First-principles data

[r²SCAN+rVV10] Ag₂SiS₃ (space group P2₁/c): mass that the first step gives off as S = 9.4 %